[r²SCAN] cubic KNpF6 (potassium neptunium fluoride) in Fm-3m, no. 225: energy above the convex hull = 5 meV per atom, atomisation energy per atom = 4.83 eV atom⁻¹, ρ = 3.10 g/cc, DFT+SOC formation energy = -3.541 eV atom⁻¹
[r²SCAN+U] NiCoGeO4 in P4122: energy above the convex hull = 0.0 meV per atom, ρ = 5.86 g/cc